DFT results

## CaYZn2 [P4/mmm]
DFT (r2SCAN) results
main component V_zz of the EFG tensor at Ca: 1.56 ×10²¹ V/m²
η_Q(Ca): 0.00
size of the Ca NMR quadrupolar coupling C_Q: 1.54 MHz
position of the highest-frequency peak in the calcium NQR spectrum: 0.330 MHz
main component V_zz of the EFG tensor at Y: -2.80 ×10²¹ V/m²
η_Q(Y): 0.00